FeMnVGe [#216]
functional: HSE06
calculated band gap Eg: 0.81 eV

zinc diphosphide [#33]
functional: r²SCAN
remark: signs depend on the cell's orientation
SHG tensor component d32: -35.4 pm/V
SHG tensor component d33: -28.2 pm/V
SHG tensor component d31: 19.0 pm/V